Simulation summary

Formula & Space group & Functional & Magnetic moment [μ_B/atom] \\
\hline
Ni7Si3 & C2/m & r²SCAN & 0.00 \\